* half-Heusler PtTiGe: r2SCAN (remark: signs depend on the cell's orientation) Pockels coefficient (r41) -0.48 pm/V
* ThLi2P2 (P-3m1): r2SCAN distance to the next valence band 0.00 eV
* SrBaGe3 (Cmmm): r2SCAN electrons per atom (filled shells, Ba 5p) 6.0, band centre from the Fermi level (filled shells, Ba 5p) -13.26 eV, electrons per atom (filled shells, Ge 4s) 1.6, band centre from the Fermi level (filled shells, Ge 4s) -7.63 eV, electrons per atom (filled shells, Ge 4p) 3.3, band centre from the Fermi level (filled shells, Ge 4p) -1.72 eV
* CuCeFr2Cl6 (Fm-3m): r2SCAN+U energy above hull 33 meV/atom, density 4.73 g/cm³
* Co3Pt (I4/mmm), (100) surface, 9.0 Å film: r2SCAN magnetic moment 1.58 μB/atom
* Ag4AuGa3 (I4/mmm): r2SCAN shear modulus 13.7 GPa, Young's modulus 39.3 GPa, Poisson ratio 0.43, density 10.3 g/cm³, hydrostatic bulk modulus 94.2 GPa, universal anisotropy index 2.9
* C10H13BrO2 (P2_1): r2SCAN+rVV10 shifted to the HSE06 gap refractive index at long wavelengths 1.70, electronic permittivity 2.89, refractive index at 589 nm 1.73, birefringence at long wavelengths 0.217, birefringence at 589 nm 0.247, Abbe number 33
* willemite-II Si3N4, compare: structure: RPBE against the same structure relaxed again energy in RPBE above the lower structure in its try's report 110 meV per atom
* CuSrO2 (Cmcm), under biaxial strain of -3% in the (010) plane: WC (remark: doubtful: a missing or small moment may come from starting with too little spin, or none) density of states within about 0.2 eV of the Fermi level 0.176 states/eV per atom
* Zn6Ti5Mg (Immm): r2SCAN elastic constant (C44) 97.1 GPa, elastic constant (C55) 65.3 GPa, elastic constant (C66) 102 GPa
* Mg2AuAlSe4 (I-42m): r2SCAN+rVV10 quadrupole coupling size (Al) 0.872 MHz, highest NQR line (Al) 0.262 MHz, field gradient Vzz (Se) 10.1 ×10²¹ V/m², field gradient's asymmetry (Se) 0.76
* Fe2K4Cs2O5 (C2/m): r2SCAN+U calculated least direct gap 2.61 eV
* non-crystalline Si4N2O5, copper interstitial (Cu_i): HSE06 (remark: this method missed its lab check in oxides; a learned potential made the glass; HSE06 spreads holes too much in silica; only 3 of 6 sites gave a value; often inside a band) standard deviation over sites of the vertical level above valence band (charge +1 to +2) 0.39 eV
* BiY6As2P3 (C2/m): r2SCAN reflectance (450 nm) 34 %, reflectance (550 nm) 35 %, reflectance (633 nm) 36 %, reflectance (650 nm) 36 %
* zinc-blende CdTe (F-43m), As on Te's site next to P on Te's site: HSE06 (remark: a lower state of As_Te–P_Te(+1) may be missing) net spin moment (charge +1) 1 μB
* Ba5PN5 (C2/m): r2SCAN mean Bader charge (Ba) 1.27 e, mean Bader charge (P) 3.40 e, mean Bader charge (N) -1.95 e
* OF (C2/c), (10-1) surface: r2SCAN+rVV10 surface ionization energy 9.54 eV
* HgCd2Se2S (Cmc21): r2SCAN and r2SCAN+rVV10 highest polar longitudinal frequency 290 cm-1
* LiCuF3 (Cc): HSE06 sizes of the largest moments within atomic spheres (Cu) 0.82 μB
* cubic WMgPb2O6, electron transport: r2SCAN+SOC Seebeck coefficient at 600 K (doping 1e+18 per cm³) -714 μV/K, Seebeck coefficient at 600 K (doping 1e+19 per cm³) -516 μV/K, Seebeck coefficient at 600 K (doping 1e+20 per cm³) -323 μV/K, Seebeck coefficient at 600 K (doping 1e+21 per cm³) -157 μV/K
* AgLa2Si3 (Fmmm): r2SCAN (remark: metallic, and in good metals electrons carry most of the heat) bulk over shear modulus 1.50, longitudinal sound speed 5.40 km/s, transverse sound speed 3.20 km/s, mean sound speed 3.55 km/s, Debye temperature 373 K, minimum lattice thermal conductivity 0.82 W/(m K)
* ZnRhSb (F-43m): r2SCAN+rVV10 bulk modulus 132 GPa
* monolayer HfSe2 supported on Y(0001): r2SCAN+rVV10 (remark: the sheet didn't stay whole) unrelaxed work of separation 2.39 J/m², spacing 2.01 Å, work function of the contact 3.24 eV, change of vacuum level on adding the sheet 1.46 eV
* ThSrRb2S4 (P2/m), antisite strontium on the thorium sublattice (Sr_Th): HSE06 (remark: further charges may be stable) transition level above valence band (0/-2) 0.92 eV, transition level below conduction band (0/-2) 2.28 eV
* F-43m CuI(110) on F-43m InAs(110): r2SCAN+rVV10 work of separation 0.87 J/m², shortest distance across 2.32 Å, interface dipole 0.09 eV
* Al8Cu4Ca (I4/mmm), (101) face, terminated by a half layer of Al over CaCu2Al2: r2SCAN work function 3.92 eV
* La6PdCl11 (C2/m): r2SCAN+rVV10 magnetic moment 0.06 μB/atom
* GaPSe2S2 (P222), (010) face: r2SCAN+rVV10 (remark: may be polar) surface energy 0.47 J/m2
* Ru6ZnGa5 (Cmmm): r2SCAN calculated band gap 0.00 eV
* AgPtSr2N (P4/mmm): r2SCAN calculated band gap with spin-orbit coupling 0.00 eV
* MoTe2 (P2_1/m): r2SCAN+rVV10 states at Fermi level with spin-orbit coupling 0.19 per eV per atom
* AcSBr (Pbca): r2SCAN+rVV10 shear modulus 17 GPa, Young's modulus 45 GPa